Simulation summary

## ZnCo2SbO6 in P1, No. 1
r2SCAN+U results
Neel temperature: 64 K
mean-field estimate of the ordering temperature: 98 K
asymptotic Curie temperature: -7.8 K
magnon energy bandwidth: 29 meV
largest spin-wave velocity: 6.3 km s⁻¹
velocity of the slowest spin waves: 3.4 km s⁻¹